Simulation summary

[LDA] WO2 (Pa-3): unit-cell volume = 119.7 Å³, number of atoms in the cell = 12, volume per atom = 9.973 Å³
[PET-OMat-S (machine-learned potential)] Pb5S6Sn (P2/m): unit cell volume = 320.3 Å³, number of formula units Z = 1
[r²SCAN+rVV10] C2HgN2O2 (R-3m): cell volume V (hexagonal axes) = 327.6 Å³, number of atoms in the cell = 21
[WC] HgO6RuSr2 (C2/m): cell volume V = 275.2 Å³, number of formula units Z = 2
[r2SCAN] AsBiPt (P213): unit-cell volume = 261.3 Å³, number of formula units Z = 4
[rSCAN] Ni2GaAl (Fm-3m): cell volume = 189.1 Å³, number of atoms in the cell = 16
[PBEsol] AlMo4Ru3 (P4/mmm): unit-cell volume = 115.8 Å³, number of atoms in the cell = 8
[PET-OMAD-S (machine-learned potential)] Se5Sn3TeZn3 (P4mm): cell volume (Z = 1) = 279.8 Å³
[r²SCAN+U] Cu2WO4 (I41/a): volume of the unit cell (Z = 4) = 669.5 Å³, volume per atom = 23.91 Å³
[PBEsol] CdGeH2O4 (Pm): volume of the unit cell (8 atoms) = 71.42 Å³
[MACE-MPA-0 (machine-learned potential)] CoNiW2 (P4/mmm) (remark: not the ground state): cell volume (4 atoms) = 53.60 Å³, volume per atom = 13.40 Å³
[SevenNet-0 (machine-learned potential)] BaPd2Sr2 (Cmc21): cell volume V = 697.7 Å³, number of atoms in the cell = 20
[PBEsol] ordered Ta0.5Nb1.5CP (P3m1): volume of the unit cell = 106.4 Å³, number of atoms in the cell = 8
[PET-OMat-S (machine-learned potential)] CN2Ni (P-6m2): volume of the conventional unit cell = 78.69 Å³, number of atoms in the cell = 8
[r2SCAN] HfTaN (P4/nmm): volume of the unit cell (6 atoms) = 84.42 Å³, volume per atom = 14.07 Å³
[r2SCAN] CRu4 (R-3m): conventional cell volume (hexagonal axes) = 1439 Å³, number of atoms in the cell = 120
[r2SCAN] Cd4SSeTe2 (R3m): unit cell volume (hexagonal axes) = 744.2 Å³, number of atoms in the cell = 24, volume per atom = 31.01 Å³
[r²SCAN+rVV10] BrSnTeTl (R3m): cell volume (hexagonal axes, Z = 6) = 822.7 Å³
[Stillinger-Weber (force field)] CdSeTeZn (P3m1): cell volume = 335.9 Å³, number of formula units Z = 3
[r2SCAN] AlCuS2 (F-43m): cell volume V = 1181 Å³, number of formula units Z = 16
[r²SCAN+D3(BJ)] Al9Ti2W (Fmmm): unit-cell volume = 721.0 Å³, number of atoms in the cell = 48, volume per atom = 15.02 Å³
[r2SCAN] ordered Ga0.5Al0.5P (P-4m2): volume of the unit cell (4 atoms) = 81.68 Å³, volume per atom = 20.42 Å³
[r2SCAN] YTe2 (P4/nmm): volume of the unit cell (6 atoms) = 176.2 Å³
[PBEsol] La4Se3S5 (P1): cell volume V = 278.4 Å³, number of formula units Z = 1
[PBEsol] ordered Cd0.75Zn0.25S0.25Se0.75 (P3m1): conventional cell volume (8 atoms) = 207.1 Å³, volume per atom = 25.89 Å³
[r²SCAN+rVV10] AcTa2O6 (P4/mmm): unit cell volume = 127.3 Å³, number of formula units Z = 1
[PBEsol] As6Ga7Sb (I-4m2): unit cell volume (Z = 2) = 657.5 Å³, volume per atom = 23.48 Å³
[PBEsol] A15 Nb3Pb (Pm-3n): cell volume = 149.2 Å³, number of formula units Z = 2
[HSE06] Au2CuIn (I4/mmm): volume of the unit cell = 137.3 Å³, number of atoms in the cell = 8
[r²SCANh] Ba16Cu15InO24 (Cm): unit cell volume (112 atoms) = 2390 Å³, volume per atom = 21.34 Å³
[SevenNet-l3i5 (machine-learned potential)] AlFe2O6Sc (P4/mmm): unit cell volume = 111.8 Å³, number of atoms in the cell = 10
[r2SCAN] Pd2Ag5 (C2/c): unit cell volume (Z = 4) = 463.0 Å³